DFT results

Compound & Space group & Case & Theory & Remark & Result \\
\hline
CrSnO$_{4}$ & Cmmm & - & r2SCAN & - & mean atomic volume 10.8 Å³ per atom \\
ordered Mg$_{1.5}$Zn$_{4.5}$Al & Immm & - & r2SCAN & - & ε′(633 nm) -18; imaginary part of the dielectric function at 633 nm 37 \\
wurtzite-derived beryllium silicon nitride & - & N self-interstitial & HSE06 & - & acceptor level (0/-) above E$_{v}$ 3.39 eV; acceptor level (0/-) below E$_{c}$ 3.11 eV; transition level (-/3-) above E$_{v}$ 5.47 eV; transition level (-/3-) below E$_{c}$ 1.03 eV \\
Sr$_{6}$SnO$_{8}$ & Fm-3m & Li on the Sr site & r²SCAN with HSE06 band edges & further charges may be stable & unpaired electron number in the q = +1 state 0.00; unpaired electron number in the q = 0 state 1; unpaired electron number in the q = -1 state 0.00 \\
BiMgCo$_{3}$O$_{8}$ & R-3m & - & r²SCAN+U & - & shear modulus 88.1 GPa; modulus of elasticity 216 GPa; Poisson's coefficient ν 0.22; ρ 6.13 g/cm3; bulk modulus (K) 129 GPa; universal elastic anisotropy (A$_{U}$) 0.20 \\
(110)-oriented ordered ScSe$_{0.25}$S$_{0.75}$ surface & Cmmm & top layer a half-occupied layer of SeS, then 2 Sc & r2SCAN & - & electron work function 4.63 eV \\
CaAu$_{2}$Al & P6$_{3}$/mmc & - & HSE06 & - & minimum optical phonon frequency ω$_{min}$ at the Γ point (imaginary modes negative) 49.30 cm-1 \\
IrO$_{2}$ (100)/Sr$_{2}$B$_{2}$O$_{5}$ (001) & - & - & r²SCAN+rVV10 & this method failed a lab check: work of separation & interface separation energy 1.21 J m-2 \\
AlSe & R3m & - & HSE06 & - & calculated VBM–CBM gap 2.09 eV \\
C$_{8}$H$_{9}$N$_{3}$O & P-1 & - & r²SCAN+rVV10 & - & average Bader volume of C 8.9 Å3; average Bader volume of H 6.1 Å3; average Bader volume of O 17.1 Å3; average Bader volume of N 14.8 Å3 \\
Cr$_{2}$AgAu$_{9}$ & P4/mmm & - & r2SCAN & - & net magnetic moment μ 0.76 μ_B/atom \\
AgZn$_{2}$AuO$_{4}$ & C2/m & - & HSE06 & - & calculated VBM–CBM gap 2.47 eV \\
ZrSi (zirconium monosilicide) & Cmmm & on the lattice of TaSi & optB88-vdW & - & D(E) averaged from about 0.2 eV below to about 0.2 eV above E$_{F}$ 0.480 states/eV per atom; avg. Fermi velocity v$_{F}$ 4.682 10⁵ m/s \\
GaSb$_{4}$P$_{2}$As$_{3}$ & I-4m2 & - & r2SCAN & - & E$_{form}$ 0.20 eV/atom \\
CaAg$_{2}$TiF$_{8}$ & P2/m & - & r2SCAN & - & elastic constant C$_{11}$ 22.1 GPa; elastic constant C$_{12}$ 24.4 GPa; elastic constant C$_{13}$ 22.2 GPa; elastic constant C$_{22}$ 96.0 GPa; elastic constant C$_{23}$ 28.4 GPa; elastic constant C$_{33}$ 50.9 GPa \\
SrRu$_{2}$IrGa$_{4}$ & R-3m & - & r2SCAN & - & product of resistivity and electron mean free path along the least favourable axis 203 ×10⁻¹⁶ Ω m² \\